1. R-3c InBO3(10-11) on Cm ScAl3N4(010) [wurtzite (11-20)]: r2SCAN+rVV10 with HSE06 band edges valence offset (film less substrate) -1.45 eV, conduction offset (film less substrate) -1.73 eV